First-principles data

Compound & Space group & Method & Result \\
\hline
B2 YAu & - & LDA & unit cell volume 43.42 Å³; number of atoms in the cell 2 \\
MnNi₃Al₂ & No. 123 & GGA-PBEsol & volume of the conventional unit cell 70.54 Å³; number of atoms in the cell 6; volume per atom 11.76 Å³ \\
CdHgIn2Al2O8 & Pm & GGA-PBE & unit-cell volume 179.1 Å³; number of formula units Z 1 \\
Co₂Ni₄B & No. 12 & r²SCAN & cell volume V 275.2 Å³; number of formula units Z 4; volume per atom 9.830 Å³ \\